Simulation summary

With a learned potential, harmonic, on a structure that the potential relaxed and DFT didn't, we obtain for Hf2NCl2 (P-3m1) an upper-to-lower edge frequency ratio of the lowest phonon band gap (machine-learning potential, 1 if no gap) of 1.09, a zero-point energy from a machine-learned potential of 45.9 meV/atom and a S_vib (298 K, MLIP) of 136.5 J/(mol K). With a learned potential, harmonic, on a structure that the potential relaxed and DFT didn't, we obtain for TiNb2Ge2 (Pmc21) (element: Ge) an upper-to-lower edge frequency ratio of the lowest phonon band gap (machine-learning potential, 1 if no gap) of 1, a zero-point energy from a machine-learned potential of 38.1 meV/atom, a S_vib (298 K, MLIP) of 139.0 J/(mol K), a Ge phonon band center (MLIP) of 211 cm-1 and a single-axis rms vibrational amplitude of germanium at 298 K with a machine learning interatomic potential of 0.061 Å. With a learned potential, harmonic, on a structure that the potential relaxed and DFT didn't, we obtain for PtSi2As2 (P2_1) an upper-to-lower edge frequency ratio of the lowest phonon band gap (machine-learning potential, 1 if no gap) of 1.27, a zero-point energy from a machine-learned potential of 46.3 meV/atom and a S_vib (298 K, MLIP) of 127.0 J/(mol K). Calculations on Au5Ag (P4/mmm) with PET-MAD, harmonic (on a structure that the potential relaxed and DFT didn't) yield an upper-to-lower edge frequency ratio of the lowest phonon band gap (machine-learning potential, 1 if no gap) of 1, a zero-point energy from a machine-learned potential of 15.7 meV/atom, a S_vib (298 K, MLIP) of 295.8 J/(mol K) and a harmonic heat capacity at 298 K by a learned potential of 147.6 J/(mol K). With PET-MAD, harmonic (on a structure that the potential relaxed and DFT didn't), we obtain for NbYN2I2 (P2_1/m) an upper-to-lower edge frequency ratio of the lowest phonon band gap (machine-learning potential, 1 if no gap) of 1.06, a zero-point energy from a machine-learned potential of 49.7 meV/atom, a S_vib (298 K, MLIP) of 186.6 J/(mol K) and a harmonic heat capacity at 298 K by a learned potential of 124.8 J/(mol K). Calculations on ordered Mg0.75Cd0.25S (Pmn2_1) with a learned potential, harmonic, on a structure that the potential relaxed and DFT didn't yield an upper-to-lower edge frequency ratio of the lowest phonon band gap (machine-learning potential, 1 if no gap) of 1.06, a zero-point energy from a machine-learned potential of 43.6 meV/atom and a S_vib (298 K, MLIP) of 55.0 J/(mol K). Calculations on Ho5O5Br3Cl2 (P4/n) with a learned potential, harmonic, on a structure that the potential relaxed and DFT didn't yield an upper-to-lower edge frequency ratio of the lowest phonon band gap (machine-learning potential, 1 if no gap) of 1.65, a zero-point energy from a machine-learned potential of 44.5 meV/atom and a S_vib (298 K, MLIP) of 459 J/(mol K). Calculations on BiCa6AsN2 (P4/mmm) with a learned potential, harmonic, on a structure that the potential relaxed and DFT didn't yield an upper-to-lower edge frequency ratio of the lowest phonon band gap (machine-learning potential, 1 if no gap) of 1, a zero-point energy from a machine-learned potential of 39.4 meV/atom and a S_vib (298 K, MLIP) of 303 J/(mol K).